Task: estimate the MACE-MPA-0 (machine-learned potential) result for cubic ordered Hf₀.₇₅Zr₀.₂₅N (No. 221).
Answer: unit cell volume (8 atoms) 94.34 Å³

Task: estimate the r2SCAN result for tetragonal TiTaNb (No. 129).
Answer: unit cell volume (6 atoms) 107.2 Å³ and volume per atom 17.86 Å³

Q: What does PBEsol give for tetragonal CaSrSn₂O₆ (No. 123)?
A: The unit cell volume is 132.2 Å³ and the number of formula units Z is 1.

Q: What does r2SCAN give for orthorhombic Pa₂NHSe₂ (No. 72)?
A: The unit cell volume (Z = 4) is 432.0 Å³ and the volume per atom is 18.00 Å³.